DFT results

Task: estimate the r²SCAN+rVV10 result for NaAlSiO₄ [P2₁/c, monoclinic].
Answer: conventional cell volume 764.4 Å³ and number of formula units Z 8

Q: What does GFN1-xTB (tight binding) give for SnGe₄ [R3m, rhombohedral]?
A: The cell volume V (hexagonal axes) is 775.5 Å³ and the number of formula units Z is 6.

Task: estimate the rVV10 result for C₉H₇As₃ [P1̄, triclinic].
Answer: unit cell volume (38 atoms) 516.7 Å³

Q: What does r²SCAN+rVV10 give for TlMgNpBr₆ [P3̄1c, trigonal]?
A: The cell volume V (18 atoms) is 624.4 Å³.

Task: estimate the r2SCAN result for Na₂BaTa₂O₇ [I4mm, tetragonal].
Answer: cell volume 333.6 Å³ and number of atoms in the cell 24

Q: What does MACE-MPA-0 (machine-learned potential) give for Hf₃NbSn₂ [Amm2, orthorhombic]?
A: The cell volume V is 251.5 Å³, the number of atoms in the cell is 12 and the volume per atom is 20.96 Å³.

Q: What does PBEsol give for MnAu2Ag6 [P-1]?
A: The volume of the conventional unit cell (Z = 1) is 148.2 Å³.

Task: estimate the r²SCAN+rVV10 result for Cs3BiO3 [P213].
Answer: volume of the conventional unit cell 760.2 Å³ and number of atoms in the cell 28

Q: What does r2SCAN give for Hf₂RuN [Immm, orthorhombic]?
A: The cell volume (Z = 2) is 125.0 Å³ and the volume per atom is 15.63 Å³.

Q: What does r2SCAN give for W₃Pd [Pm3̄n, cubic]?
A: The volume of the unit cell (8 atoms) is 125.2 Å³ and the volume per atom is 15.65 Å³.

Q: What does r2SCAN give for MgAg₂SnTe₄ [P4̄2m, tetragonal]?
A: The cell volume is 268.9 Å³ and the number of atoms in the cell is 8.

Task: estimate the r²SCAN+D4 result for TiW5 [Cmmm].
Answer: volume of the conventional unit cell 188.8 Å³, number of atoms in the cell 12 and volume per atom 15.73 Å³

Q: What does r2SCAN give for LuRh5Zn4 [Cmmm]?
A: The volume of the conventional unit cell is 285.6 Å³ and the number of atoms in the cell is 20.

Task: estimate the r²SCAN+rVV10 result for Cs₃Sc₃Te₂Se₄ [P3̄m1, trigonal].
Answer: cell volume V 371.2 Å³, number of atoms in the cell 12 and volume per atom 30.93 Å³

Task: estimate the r²SCAN+rVV10 result for V₃Se₄S₂ [P6̄m2, hexagonal].
Answer: cell volume (9 atoms) 181.0 Å³

Task: estimate the PBEsol result for potassium cobalt fluoride (KCoF₃) [P4/mmm, tetragonal].
Answer: unit cell volume (5 atoms) 65.08 Å³

Q: What does LDA give for Ti₆BP₂ [P6̄2m, hexagonal]?
A: The unit cell volume is 119.6 Å³ and the number of formula units Z is 1.

Q: What does LAK give for BaGaSiH [P3m1, trigonal]?
A: The cell volume V (4 atoms) is 86.47 Å³.

Task: estimate the r2SCAN result for MgCu2-type ScAl₂.
Answer: cell volume V 431.9 Å³ and number of atoms in the cell 24

Q: What does PBEsol give for In₅P₃Sb₂ [C2, monoclinic]?
A: The cell volume V (20 atoms) is 573.7 Å³.

Q: What does rev-vdW-DF2 give for CeZr₃O₈ [Amm2, orthorhombic]?
A: The volume of the conventional unit cell is 283.8 Å³ and the number of atoms in the cell is 24.

Task: estimate the r2SCAN result for Al₂B₄As₃PSb₂ [Cm, monoclinic].
Answer: conventional cell volume (24 atoms) 429.6 Å³ and volume per atom 17.90 Å³

Task: estimate the r2SCAN result for vanadium(V) oxide (V₂O₅) [Fdd2, orthorhombic].
Answer: unit-cell volume (Z = 8) 1014 Å³ and volume per atom 18.10 Å³

Q: What does r2SCAN give for Ga-jadeite (NaGaSi₂O₆)?
A: The conventional cell volume (Z = 4) is 418.0 Å³.

Task: estimate the r2SCAN result for LaCr₂B₆ [Immm, orthorhombic].
Answer: cell volume 171.7 Å³ and number of atoms in the cell 18

Q: What does r2SCAN give for Tm6ReO12 [R-3]?
A: The cell volume (hexagonal axes) is 728.5 Å³ and the number of formula units Z is 3.

Q: What does SevenNet-l3i5 (machine-learned potential) give for Ni₂PdCuSn₄ [P3̄m1, trigonal]?
A: The cell volume V is 149.0 Å³ and the number of atoms in the cell is 8.

Task: estimate the rVV10 result for SnSTe [P3m1, trigonal].
Answer: conventional cell volume (3 atoms) 84.48 Å³ and volume per atom 28.16 Å³

Task: estimate the PBE result for Cd₂ZnSTe₂ [Cm, monoclinic].
Answer: cell volume V (12 atoms) 363.3 Å³ and volume per atom 30.28 Å³

Q: What does PET-MAD-S 1.6 (machine-learned potential) give for YPd [P21/m]?
A: The cell volume V is 89.78 Å³ and the number of atoms in the cell is 4.

Q: What does SevenNet-l3i5+D3(BJ) (machine-learned potential) give for monoclinic silver carbonate?
A: The cell volume is 151.2 Å³ and the number of formula units Z is 2.

Task: estimate the rev-vdW-DF2 result for Cd₂TeSe [P4mm, tetragonal].
Answer: conventional cell volume (4 atoms) 102.9 Å³ and volume per atom 25.72 Å³